Calculated properties

DD-r2SCANH gives ordered Cd$_{0.2}$Mg$_{0.8}$S$_{0.8}$Se$_{0.2}$ in I$\bar{4}$m2 a calculated electronic band gap of 4.57 eV.